Computed values

crystal	symmetry	method	result
NbCuTe2	P21/m	MACE-MPA-0 (machine-learned potential)	cell volume (8 atoms) 181.9 Å³
BaAgSn	P63/mmc	optB86b-vdW	unit cell volume 191.1 Å³; number of atoms in the cell 6
Sc3As2S	P-3m1	mBEEF	conventional cell volume (6 atoms) 118.8 Å³; volume per atom 19.80 Å³
Ti4ZnGe7	I-4m2	r2SCAN meta-GGA	volume of the unit cell (24 atoms) 381.1 Å³
LiCa2In	Fm-3m	r2SCAN meta-GGA	conventional cell volume (Z = 4) 459.8 Å³
LiAlTe2	I4/mcm	DFT-LDA	conventional cell volume 404.3 Å³; number of atoms in the cell 16
Ru3Cu2Co7	P3m1	DFT (PBEsol)	unit cell volume (Z = 1) 137.3 Å³
PtCu3	Pmmm	DFT (PBEsol)	unit cell volume 49.45 Å³; number of formula units Z 1
trimagnesium dinitride	Ia-3	HSE06 hybrid DFT	volume of the conventional unit cell (80 atoms) 976.0 Å³
PdGa3	Cmcm	DFT (PBEsol)	volume of the conventional unit cell (Z = 4) 259.2 Å³
TeSe3	R-3c	TM	conventional cell volume (hexagonal axes, 24 atoms) 569.3 Å³
LiInPo2	P-4m2	r2SCAN+rVV10	unit cell volume 140.8 Å³; number of formula units Z 1